{"formula": "Sr2CdCl6", "sg": "P21/c", "xc": "r²SCAN+rVV10", "d_NN(Cd–Cl) [Å]": 2.56, "d_NN(Sr–Cl) [Å]": 2.91}